Compound & Symmetry & System & Theory & Remark & Surface energy σ [J m⁻²] \\
\hline
Th3Sn & Pm-3m & (211) surface & PBE & - & 1.15 \\
SrAgSF (100) surface & P4/nmm & 6.1 Å thick layer & rev-vdW-DF2 & doubtful: it includes the strain energy of another functional's geometry & 0.96 \\
PON & I212121 & (101) surface & r2SCAN & - & 1.27 \\
anyuiite (AuPb₂) & - & (211)-oriented surface & PBE & - & 0.40 \\